Compound & Space group & Method & Lowest optical-branch frequency at the BZ center (negative for an imaginary mode) [cm^-1] \\
\hline
CaCd5P4 & P-3m1 & PET-OMat-S (machine-learned potential) & 32.99 \\